Cu6V2SeS7 (R3m), temperature: 300, grain: 50 | r2SCAN+rVV10 | lattice thermal conductivity along c at 300 K by the Boltzmann equation in r2SCAN 9.63 W/(m K) | share of the lattice thermal conductivity in r2SCAN with dispersion forces at 300 K that is left in grains of 50 nm 30 %
PdSeS (P212121), temperature: 300 | r2SCAN+rVV10 | lattice thermal conductivity along c at 300 K by the Boltzmann equation in r2SCAN 2.00 W/(m K)
IrP2 (P21/c, #14), temperature: 300 | r²SCAN | lattice thermal conductivity along c at 300 K by the Boltzmann equation in r2SCAN 52.97 W/(m K)
Ga2TlNaTe3 (C2/m, #12), temperature: 300 | r2SCAN+rVV10 | lattice thermal conductivity along c at 300 K by the Boltzmann equation in r2SCAN 0.74 W/(m K)
Ra7Th(BO3)6 (R-3), temperature: 300 | r²SCAN | lattice thermal conductivity along c at 300 K by the Boltzmann equation in r2SCAN 0.77 W/(m K)